Computed values

Crystal; Space group; Case; Method; Calculated band-gap energy [eV]
ordered Cr4In0.5Ga0.5; P4/n, #85; (2+2) SL; HSE06; 0.0
Ni3O(OH)4; P-3m1, #164; -; HSE06; 4.7